DFT results

At the DFT-r2SCAN level, the (0001) surface plane of Cs1 Nd1 O2 [No. 194] (terminated by a half layer of Cs over O, from the bulk band edges) (remark: 4f levels left out) shows a surface ionization potential (IP) of 2.18 eV. According to DFT-r2SCAN, the (21-31) surface plane of Cr1 O6 Tm3 [No. 148] (remark: 4f levels left out) has a surface ionization potential (IP) of 4.46 eV. According to r2SCAN+rVV10, the (110) surface plane of Au1 Ba2 O3 [No. 71] has a surface ionization potential (IP) of 3.40 eV. At the r2SCAN+rVV10 level, the (110) surface plane of antifluorite Rb2S (terminated by a half layer of Rb2S over Rb2S, from the bulk band edges) shows a surface ionization potential (IP) of 3.60 eV. At the DFT (LDA) level, the (100) surface plane of As1 Sc1 Te1 [No. 129] (3.9 Å thick film) shows a surface ionization potential (IP) of 5.19 eV. At the DFT-r2SCAN level, the (01-12) surface plane of natrotantite (Na2Ta4O11) (terminated by Na0.5O (out of NaO) over TaO, from the bulk band edges) shows a surface ionization potential (IP) of 7.26 eV. According to r2SCAN+U, the (11-20) surface plane of Co1 Fe1 La2 O6 [No. 148] (terminated by 2 O over O, from the bulk band edges) has a surface ionization potential (IP) of 6.05 eV. At the DFT-r2SCAN level, the (111) surface of Cs6CaSn8 [Pa-3] shows a surface ionization potential (IP) of 2.81 eV. At the DFT-HSE06 level, the (101) surface plane of As1 B1 Si2 [No. 122] (terminated by a half layer of Si over As, from the bulk band edges) shows a surface ionization potential (IP) of 5.15 eV. According to DFT-HSE06, the (0001) surface plane of Ba2 La2 O12 W2 Zn1 [No. 148] (terminated by Ba over 3 O, from the bulk band edges) has a surface ionization potential (IP) of 5.37 eV. At the DFT-r2SCAN level, the (001) surface plane of Bi1 Ga1 Pt2 Zr2 [No. 122] (terminated by 2 Pt over Zr2GaBi, from the bulk band edges) shows a surface ionization potential (IP) of 4.91 eV. According to DFT-r2SCAN, the (110) surface of CeRu4P12 [Im-3] (ending in half a plane of P over P, from the bulk band edges) has a surface ionization potential (IP) of 5.35 eV. According to DFT-HSE06, the (001) surface of NaReF6 [Fm-3m] (12.6 Å film) has a surface ionization potential (IP) of 7.56 eV. At the DFT-r2SCAN level, the (001) surface of Rb2UO2Cl4·2H2O [P-1] (ending in H (out of ClH) over OH, Cl (out of ClH) and Rb, from the bulk band edges) shows a surface ionization potential (IP) of 7.81 eV. At the DFT-r2SCAN level, the (010) surface plane of Ba2 Ir2 O9 Sr1 [No. 8] shows a surface ionization potential (IP) of 5.25 eV. At the DFT-HSE06 level, the (311) surface plane of O4 Ti1 V2 [No. 227] (terminated by a half layer of V over 4 O, from the bulk band edges) shows a surface ionization potential (IP) of 4.20 eV.